First-principles data

Sc5CaS6 (C2/m) by DFT (r2SCAN) → dip position in the reflection spectrum 440 nm, reflectivity at the bottom of the spectral dip 3 %
MnFePt6 (P4/mmm) by DFT (r2SCAN) → dip position in the reflection spectrum 440 nm, reflectivity at the bottom of the spectral dip 59 %
NiPdZnIn (F-43m) by DFT (r2SCAN) → dip position in the reflection spectrum 620 nm, reflectivity at the bottom of the spectral dip 43 %
Sr2PtZn3Sn4 (P-4m2) by DFT (r2SCAN) → dip position in the reflection spectrum 670 nm, reflectivity at the bottom of the spectral dip 46 %
Ba2ZnSi3 (Fmmm) by DFT (r2SCAN) → dip position in the reflection spectrum 700 nm, reflectivity at the bottom of the spectral dip 30 %
NiCr3V4 (Pmmm) by DFT (r2SCAN) → dip position in the reflection spectrum 660 nm, reflectivity at the bottom of the spectral dip 51 %
Ga6Ag2Ca (Immm) by DFT (r2SCAN) → dip position in the reflection spectrum 470 nm, reflectivity at the bottom of the spectral dip 58 %
PtPd3Mo2 (Pmm2) by DFT (r2SCAN) → dip position in the reflection spectrum 580 nm, reflectivity at the bottom of the spectral dip 59 %